r2SCAN+rVV10 predicts that AgSe3I (Pmna, No. 53) has a mean Ag on-site force constant of 42 N/m, a mean Se on-site force constant of 122 N/m and a mean I on-site force constant of 48 N/m.